* CaH6LuNa (space group P-6), (11-20) biaxial strain, ε = +0.8%: PBEsol+D3(BJ) (remark: doubtful) direction-averaged hole mass m_h (harmonic mean) 1.281 m_0